{"formula": "orthorhombic MoPd", "sg": "No. 51", "xc": "PBEsol", "volume [Å3/atom]": 14.7}
{"formula": "Ru2InSb5", "sg": "P21", "xc": "r2SCAN+rVV10", "volume [Å3/atom]": 24.5}